Task: estimate the r²SCAN+rVV10 result for the Mössbauer hyperfine parameters of 121Sb in RbCe2SbS8 (Cm, No. 8).
Answer: Sb isomer shift δ (vs. InSb) -4.25 mm/s, signed quadrupole coupling constant (QCC) of Sb 8.89 mm/s, EFG V_zz (Sb) -20.3 ×10²¹ V/m² and EFG asymmetry parameter η at the Sb site 0.71